Calculated properties

## PdAu$_2$I$_2$Cl$_2$ (space group P$\bar{1}$, no. 2)
r2SCAN+rVV10 results
magnetic moment per formula unit: 0.00 μB

## LaFeO$_3$ (space group R$\bar{3}$c, no. 167)
HSEsol results
remark: other calculations of this phase find no net moment
magnetic moment per formula unit: 5.00 μB

## SrSe$_3$ (space group P4/n, no. 85)
r2SCAN+rVV10 results
magnetic moment per formula unit: 0.00 μB

## pyrite-type OsTe$_2$
DFT-r2SCAN results
magnetic moment per formula unit: 0.00 μB

## Y2Rh3Sn5 (space group Ibam)
DFT-r2SCAN results
magnetic moment per formula unit: 0.00 μB

## Tl$_3$SbO$_3$ (space group P2$_1$3, no. 198)
r2SCAN+rVV10 results
magnetic moment per formula unit: 0.00 μB

## Mg$_8$Hg$_7$PbSi$_{16}$As$_{32}$ (space group I$\bar{4}$, no. 82)
HSEsol results
magnetic moment per formula unit: 0.00 μB

## SrAg$_2$GeSe$_4$ (space group I222, no. 23)
DFT-r2SCAN results
magnetic moment per formula unit: 0.00 μB

## Eu2CrC4 (space group Ibam)
PBE+U results
remark: another spin order may be lower
magnetic moment per formula unit: 10.72 μB

## CsRu$_4$Ga$_2$Sb$_2$ (space group P4/mmm, no. 123)
DFT-PBEsol results
magnetic moment per formula unit: 0.00 μB

## Ca3Si2Te6 (space group P-31c)
DFT-r2SCAN results
magnetic moment per formula unit: 0.00 μB

## inverse Heusler Mn$_2$FeGa (space group F$\bar{4}$3m, no. 216)
DFT-r2SCAN results
remark: another spin order may be lower
magnetic moment per formula unit: 7.20 μB

## Pd$_6$PbTe$_2$ (space group I4mm, no. 107)
DFT-r2SCAN results
magnetic moment per formula unit: 0.00 μB

## β-FeSe (space group P4/nmm)
RPBE results
remark: in its own antiferromagnetic order
magnetic moment per formula unit: 0.00 μB

## Ra$_2$BaPoO$_6$ (space group R$\bar{3}$, no. 148)
DFT-HSE06 results
magnetic moment per formula unit: 0.00 μB

## rock-salt CrN
DFT (LDA) results
remark: not the ground state
magnetic moment per formula unit: 1.50 μB

## Zr2PdMn3Al2 (space group P3m1)
DFT-r2SCAN results
remark: another spin order may be lower
magnetic moment per formula unit: 10.05 μB

## ThZr2Se3S3 (space group P31m)
r2SCAN+rVV10 results
magnetic moment per formula unit: 0.00 μB

## (P$_3$N$_3$Br$_2$Cl$_4$)(Br$_2$) (space group P1, no. 1)
r2SCAN+D4 results
magnetic moment per formula unit: 0.00 μB

## CrTi$_2$NbN$_4$ (space group R3m, no. 160)
DFT-r2SCAN results
remark: another spin order may be lower
magnetic moment per formula unit: 2.36 μB

## L12 Fe$_3$Pt (space group Pm$\bar{3}$m, no. 221)
vdW-DF-cx results
magnetic moment per formula unit: 8.33 μB

## Rb$_2$CuVO$_4$ (space group Pnma, no. 62)
DFT-r2SCAN results
magnetic moment per formula unit: 0.00 μB

## Mo$_5$MnRh$_6$ (space group Cmmm, no. 65)
DFT-r2SCAN results
magnetic moment per formula unit: 0.00 μB

## NpSb2 (space group Cmce)
SCAN+rVV10 results
remark: other calculations of this phase find no net moment
magnetic moment per formula unit: 3.76 μB